First-principles data

According to DFT-PBEsol, Ti4InSbN2 [P-6m2] has an average DOS within approximately ±0.4 eV of the Fermi level of 0.605 states/eV per atom.
At the SOGGA level, a neutral vacant W site (site 2 of 3) in Ta2NbW5 [Pmm2] (32-atom cell) shows an average DOS within approximately ±0.4 eV of the Fermi level of 0.853 states/eV per atom.
At the r²SCAN-L level, LiAgCu4Ga2S8 [Amm2] (+2% biaxial strain in the (010) plane) shows an average DOS within approximately ±0.4 eV of the Fermi level of 0.677 states/eV per atom.
At the DFT (LDA) level, LiNaBi2Te4 [Cmmm] shows an average DOS within approximately ±0.4 eV of the Fermi level of 0.503 states/eV per atom.
According to DFT-r2SCAN, Ge3Sn4C5 [P3m1] has an average DOS within approximately ±0.4 eV of the Fermi level of 0.234 states/eV per atom.
At the PBEsol+SOC level, AlB2 [P6/mmm] shows an average DOS within approximately ±0.4 eV of the Fermi level of 0.110 states/eV per atom.
At the DFT-PBEsol level, Cu2As2O7 [C2/m] (-1.6% uniaxial strain along [001]) shows an average DOS within approximately ±0.4 eV of the Fermi level of 0.244 states/eV per atom, a spin polarisation of the electronic states near the Fermi level of 0.74 %, a highest spin moment of any atom of 0.552 μB, a strain energy per atom of 0.779 meV/atom and an axial stress under uniaxial loading (tensile positive) of -1.044 GPa.
At the SOGGA11 level, a neutral vacant F site (site 3 of 3) in AgHgF6 [P-1] (32-atom cell) shows an average DOS within approximately ±0.4 eV of the Fermi level of 0.223 states/eV per atom.
According to rev-vdW-DF2, Ti4Pt2SiGe3 [Amm2] has an average DOS within approximately ±0.4 eV of the Fermi level of 0.686 states/eV per atom.
According to DFT-r2SCAN, NbMo11 [Immm] has an average DOS within approximately ±0.4 eV of the Fermi level of 0.548 states/eV per atom.
At the TASK level, IrIn3 [Cmcm] shows an average DOS within approximately ±0.4 eV of the Fermi level of 0.346 states/eV per atom.
According to DFT-HSE06, Sn-site In (site 2 of 4) in Au5GaSn4 [P1] (1 in 12) has an average DOS within approximately ±0.4 eV of the Fermi level of 0.336 states/eV per atom.
According to optPBE-vdW, Y-site Sr in C15 YCo2 (25% Sr) has an average DOS within approximately ±0.4 eV of the Fermi level of 1.269 states/eV per atom, a spin polarisation of the electronic states near the Fermi level of -44.58 %, a total spin magnetic moment of the cell of 6.333 μB and a highest spin moment of any atom of 0.947 μB.
According to mBEEF, Ba2Sr6Au [Fm-3m] has an average DOS within approximately ±0.4 eV of the Fermi level of 1.107 states/eV per atom.
According to OFR2, O substituting for C in Ta3CN2 [P-6m2] (1 in 8) has an average DOS within approximately ±0.4 eV of the Fermi level of 0.338 states/eV per atom.
At the OFR2 level, Ca2Rh [Fm-3m] shows an average DOS within approximately ±0.4 eV of the Fermi level of 0.613 states/eV per atom.